compound  symmetry  theory  result
tetragonal MnTiO4  I41md  PBE+U  unit cell volume (24 atoms) 244.8 Å³
hexagonal TaGa2  P6/mmm  DFT-LDA  unit cell volume 46.17 Å³; number of atoms in the cell 3
CeNiGa6  P4/mmm  r2SCAN meta-GGA  cell volume V 141.5 Å³; number of atoms in the cell 8; volume per atom 17.69 Å³
hexagonal LiSrP  P63/mmc  r2SCAN meta-GGA  unit cell volume 133.1 Å³; number of atoms in the cell 6